{"formula": "Sr15Ta8MoO24N8", "sg": "P1, no. 1", "xc": "DFT (r2SCAN)", "shear modulus G [GPa]": 65, "Young's modulus [GPa]": 165}
{"formula": "Nb3B3C", "sg": "Cmcm", "xc": "DFT (r2SCAN)", "shear modulus G [GPa]": 202, "Young's modulus [GPa]": 491, "Poisson ratio (ν)": 0.22, "ρ_calc [g/cm3]": 7.32, "inverse volume compressibility [GPa]": 287, "universal anisotropy index A^U": 0.11}
{"formula": "TlSbO3", "sg": "R3m, no. 160", "xc": "r2SCAN+rVV10", "shear modulus G [GPa]": 58, "Young's modulus [GPa]": 153}
{"formula": "V6IrGa", "sg": "Pm-3, no. 200", "xc": "DFT (r2SCAN)", "shear modulus G [GPa]": 101, "Young's modulus [GPa]": 263, "Poisson ratio (ν)": 0.30, "ρ_calc [g/cm3]": 8.79, "inverse volume compressibility [GPa]": 219, "universal anisotropy index A^U": 0.17}
{"formula": "Dy4MgRh", "sg": "F-43m, no. 216", "xc": "DFT (r2SCAN)", "shear modulus G [GPa]": 24.9, "Young's modulus [GPa]": 65.1, "Poisson ratio (ν)": 0.31, "ρ_calc [g/cm3]": 8.10, "inverse volume compressibility [GPa]": 56.7, "universal anisotropy index A^U": 0.00}
{"formula": "Ba6SrZr(BO3)6", "sg": "R-3, no. 148", "xc": "DFT (r2SCAN)", "shear modulus G [GPa]": 34.6, "Young's modulus [GPa]": 89.0, "Poisson ratio (ν)": 0.29, "ρ_calc [g/cm3]": 4.81, "inverse volume compressibility [GPa]": 68.1, "universal anisotropy index A^U": 0.22}
{"formula": "Sc3TiAl8", "sg": "R3m, no. 160", "xc": "DFT (r2SCAN)", "shear modulus G [GPa]": 85.5, "Young's modulus [GPa]": 199, "Poisson ratio (ν)": 0.17, "ρ_calc [g/cm3]": 3.16, "inverse volume compressibility [GPa]": 99.1, "universal anisotropy index A^U": 0.02}
{"formula": "V6CrRu", "sg": "Cmmm, no. 65", "xc": "DFT (r2SCAN)", "shear modulus G [GPa]": 44.8, "Young's modulus [GPa]": 126, "Poisson ratio (ν)": 0.41, "ρ_calc [g/cm3]": 7.38, "inverse volume compressibility [GPa]": 225, "universal anisotropy index A^U": 3.1}
{"formula": "Sc2TaWC4", "sg": "P2/m, no. 10", "xc": "DFT (r2SCAN)", "shear modulus G [GPa]": 199, "Young's modulus [GPa]": 474, "Poisson ratio (ν)": 0.19, "ρ_calc [g/cm3]": 9.17, "inverse volume compressibility [GPa]": 258, "universal anisotropy index A^U": 0.05}
{"formula": "NbRuSi", "sg": "Ima2", "xc": "DFT (r2SCAN)", "shear modulus G [GPa]": 96.5, "Young's modulus [GPa]": 256, "Poisson ratio (ν)": 0.32, "ρ_calc [g/cm3]": 8.40, "inverse volume compressibility [GPa]": 241, "universal anisotropy index A^U": 0.83}
{"formula": "antiperovskite Co3PdN", "xc": "DFT (r2SCAN)", "shear modulus G [GPa]": 86}
{"formula": "KPb2", "sg": "P6_3/mmc, no. 194", "xc": "DFT (r2SCAN)", "shear modulus G [GPa]": 12.4, "Young's modulus [GPa]": 32.1, "Poisson ratio (ν)": 0.29, "ρ_calc [g/cm3]": 7.12, "inverse volume compressibility [GPa]": 25.6, "universal anisotropy index A^U": 0.12}
{"formula": "Sn5S6", "sg": "C2/m", "xc": "r2SCAN+rVV10", "shear modulus G [GPa]": 20.9, "Young's modulus [GPa]": 53.9, "Poisson ratio (ν)": 0.29, "ρ_calc [g/cm3]": 4.88, "inverse volume compressibility [GPa]": 40.7, "universal anisotropy index A^U": 2.5}
{"formula": "8H-ZnS", "xc": "r2SCAN+rVV10", "shear modulus G [GPa]": 35, "Young's modulus [GPa]": 92, "experimental value": "ZnS (F-43m): Young's modulus 74.5 GPa (Cleartran grade); ZnS (β, F-43m): shear modulus 31.2 GPa"}
{"formula": "SmTiGe", "sg": "I4/mmm, no. 139", "xc": "DFT (r2SCAN)", "shear modulus G [GPa]": 54.9, "Young's modulus [GPa]": 136, "Poisson ratio (ν)": 0.24, "ρ_calc [g/cm3]": 6.80, "inverse volume compressibility [GPa]": 85.9, "universal anisotropy index A^U": 0.47}
{"formula": "eta-Mo4Co2C", "xc": "DFT (r2SCAN)", "shear modulus G [GPa]": 135, "Young's modulus [GPa]": 350}